Computed values

We ran r²SCAN on the (211) surface of NbV2Si [P42/mmc] and found that its vacuum work function is 3.94 eV. When the $\mathrm{C_{O}}$–$\mathrm{Ti_{In}}$ complex in bixbyite indium oxide [Ia-3, No. 206] is calculated with PBE0, the (+2/+1) thermodynamic transition level above the valence band edge is 2.79 eV. When GeC$_7$ [P-43m, No. 215] is calculated with GGA-PBEsol, the κ$_l$,avg (300 K) is 140.8 W m-1 K-1 and the isotopically pure lattice thermal conductivity κ$_{pure}$ at 300 K, averaged over x, y and z is 175.3 W m-1 K-1. We ran r²SCAN+rVV10 on Fd-3m HfMo2(111) on C2/c Y2GeO5(20-1) (remark: this method failed a lab check: work of separation) and found that its interfacial work of separation is 2.58 J m⁻². We ran r²SCAN on Ga$_4$Cu$_3$CoY$_2$ [P-4m2, No. 115] (remark: metallic, and in good metals electrons carry most of the heat) and found that its B/G is 2.07, its longitudinal speed of sound is 4.94 km s⁻¹, its transverse speed of sound is 2.68 km s⁻¹, its v$_m$ is 2.99 km s⁻¹, its Θ$_D$ is 348 K and its κ$_{ph}$,min is 0.88 W m-1 K-1. When HfCa$_6$S$_8$ [Fm-3m, No. 225] is calculated with GGA-PBEsol, the ΔH$_f$ is -2.09 eV per atom. We ran TASK on COSe [R3m, No. 160] (+4.5% (10-10) biaxial strain, out-of-plane dimension fixed) (remark: doubtful) and found that its m$_h$* (harmonic average over directions) is 3.682 m_e. When Cd$_2$Si$_2$As$_3$P [C2, No. 5] (600 K) is calculated with r²SCAN, the median heat-carrier MFP is 130 nm, the median speed of heat-carrying phonons is 2.6 km s⁻¹ and the median τ of heat-carrying phonons is 45 ps. When TiCu$_4$Se$_4$ [I-42m, No. 121] is calculated with r²SCAN, the in-plane (ab) hole effective mass is 1.5 m_e and the hole effective mass along [001] is 3.0 m_e. We ran r²SCAN on AlMnCa$_2$Se$_5$ [Cmc2$_1$, No. 36] and found that its volume per atom is 23.9 Å³ per atom. We ran r²SCAN on Hg$_2$Zn$_4$Se$_2$TeS$_3$ [C2, No. 5] and found that its ΔH$_f$ is -0.61 eV per atom. We ran r²SCAN on Co$_6$LaAs$_4$ [P-6m2, No. 187] and found that its maximum sphere-projected spin moment is 1.39 μB. When ZnCdCs$_2$F$_6$ [Fm-3m, No. 225] is calculated with r²SCAN, the E above hull is 7 meV atom⁻¹, the atomization energy per atom is 3.67 eV per atom and the density is 5.68 g cm⁻³. We ran r²SCAN on D019 Mn$_3$Ge and found that its rms atomic displacement of manganese per Cartesian direction at 298 K is 0.082 Å and its rms atomic displacement of germanium per Cartesian direction at 298 K is 0.075 Å. We ran r²SCAN+rVV10 and HSE06 on C$_{22}$H$_{24}$CuN$_4$O$_4$ [P-1, No. 2] and found that its frequency of the most intense IR-active phonon is 3105 cm^-1, its intensity of the strongest IR band is 5312 km/mol, its total intensity of the IR-active modes is 11902 km/mol and its highest polar LO phonon frequency is 3252 cm^-1. We ran r²SCAN on ErH2 on Si(111) and found that its interface energy is 0.29 J m⁻². We ran r²SCAN+rVV10 with HSE06 band edges on interstitial H in Sr2ZnP2 [Ibam] (in the growth that favours it most) and found that its defect formation energy at mid-gap is 1.15 eV. We ran HSE on the point defect $\mathrm{N_{i}}$ in amorphous Zr$_{16.67}$Si$_{16.67}$O$_{66.67}$ (at.%) (remark: this method missed its lab check; a learned potential made the glass) and found that its std. dev. over sites, vertical level vs. VBM, +1 → 0 is 0.62 eV, its std. dev. over sites, vertical level vs. VBM, 0 → +1 is 0.44 eV, its std. dev. over sites, vertical level vs. VBM, 0 → -1 is 0.32 eV, its std. dev. over sites, vertical level vs. VBM, -1 → 0 is 0.41 eV, its std. dev. over sites, vertical level vs. VBM, -2 → -1 is 0.41 eV and its std. dev. over sites, vertical level vs. VBM, -2 → -3 is 0.63 eV. When Sb$_6$O$_8$S [R-3, No. 148] is calculated with r²SCAN, the stiffness matrix element C33 is 55.43 GPa, the stiffness matrix element C44 is 8.37 GPa, the ω$_{max}$(Γ) of the simulation cell is 699.1 cm^-1, the Poisson's ratio (Hill) is 0.286, the longitudinal sound velocity v$_l$ (polycrystalline) is 3.242 km s⁻¹ and the S-wave velocity of the polycrystalline material is 1.774 km s⁻¹. We ran r²SCAN on InPdCe [P-62m, No. 189] and found that its plasma energy is 2.22 eV, its Fermi velocity v$_F$ (rms) is 1.96 ×10⁵ m/s, its bulk resistivity × electron mean free path is 22.6 ×10⁻¹⁶ Ω m², its lowest Drude plasma frequency is 1.94 eV, its maximum plasma frequency is 2.71 eV and its ρλ along the most favorable axis is 15.4 ×10⁻¹⁶ Ω m². When a (110)-oriented surface of CuNiY [Pmma, No. 51] (9.4 Å thick film) is calculated with r²SCAN, the mean distance to the closest neighbouring atom is 2.467 Å, the film thickness measured between the outermost atomic centers is 8.006 Å and the shortest interatomic distance is 2.289 Å. When Al$_2$CuRh$_2$FeTi$_2$ [P-4m2, No. 115] is calculated with r²SCAN, the plasma energy is 3.53 eV, the Fermi velocity v$_F$ (rms) is 3.72 ×10⁵ m/s, the bulk resistivity × electron mean free path is 14.9 ×10⁻¹⁶ Ω m², the lowest Drude plasma frequency is 3.46 eV, the maximum plasma frequency is 3.57 eV and the ρλ along the most favorable axis is 14.8 ×10⁻¹⁶ Ω m². We ran r²SCAN on CoSi$_3$P$_3$ [P2$_1$, No. 4] and found that its largest linear electro-optic coefficient is 1.10 pm/V, its maximum electro-optic figure of merit n³r is 69.8 pm/V and its highest n³r normalized by the relative permittivity in the field direction is 3.53 pm/V. When hole transport in MoSc$_2$O$_6$ [P4$_2$/mnm, No. 136] is calculated with r²SCAN with spin–orbit coupling, the Seebeck coefficient α for a doping density of 1e+18/cm³ at 600 K is 679 μV/K, the Seebeck coefficient α for a doping density of 1e+19/cm³ at 600 K is 481 μV/K, the Seebeck coefficient α for a doping density of 1e+20/cm³ at 600 K is 285 μV/K and the Seebeck coefficient α for a doping density of 1e+21/cm³ at 600 K is 110 μV/K.